Calculated properties

formula & space group & functional & result \\
\hline
PtIrRh & P4/nmm, tetragonal & r²SCAN & asymmetry parameter of the electric field gradient at Rh 0.00 \\
Sn$_4$Au$_4$ZrHf$_2$ & I-42m, tetragonal & r²SCAN & asymmetry parameter of the electric field gradient at Hf 0.00; EFG V$_{zz}$ (Zr) -0.46 ×10²¹ V/m²; asymmetry parameter of the electric field gradient at Zr 0.00 \\
OsAg$_2$TlCl$_8$ & P-1, triclinic & r2SCAN+rVV10 & asymmetry parameter of the electric field gradient at Tl 0.99; EFG V$_{zz}$ (Ag) 7.02 ×10²¹ V/m²; asymmetry parameter of the electric field gradient at Ag 0.41 \\
AuRhBa$_2$Ge & P4/nmm, tetragonal & r²SCAN & asymmetry parameter of the electric field gradient at Rh 0.00; EFG V$_{zz}$ (Ge) -1.02 ×10²¹ V/m²; asymmetry parameter of the electric field gradient at Ge 0.00; magnitude of the Ge quadrupole coupling constant 4.86 MHz; highest NQR transition frequency for Ge 0.809 MHz \\
pyrochlore Ni$_2$Hg$_2$SF$_6$ & - & r2SCAN+U & asymmetry parameter of the electric field gradient at F 0.29 \\
Sn$_6$Ir$_4$Hf & I-42m, tetragonal & r²SCAN & asymmetry parameter of the electric field gradient at Hf 0.00 \\
BiCoPdO6 & P-31c & r2SCAN+U & asymmetry parameter of the electric field gradient at O 0.59; magnitude of the O quadrupole coupling constant 8.43 MHz; highest NQR transition frequency for O 2.39 MHz \\
HfAu2Zn3 & P6/mmm & r²SCAN & asymmetry parameter of the electric field gradient at Hf 0.00; EFG V$_{zz}$ (Zn) 3.13 ×10²¹ V/m²; asymmetry parameter of the electric field gradient at Zn 0.50 \\
ScRh2IrB & P4/mmm & r²SCAN & asymmetry parameter of the electric field gradient at B 0.00 \\
MoInRb$_2$F$_6$ & Fm-3m, cubic & r2SCAN+U & asymmetry parameter of the electric field gradient at Mo 0.00; magnitude of the Mo quadrupole coupling constant 0.0036 MHz; highest NQR transition frequency for Mo 0.0011 MHz; EFG V$_{zz}$ (F) 6.94 ×10²¹ V/m²; asymmetry parameter of the electric field gradient at F 0.00 \\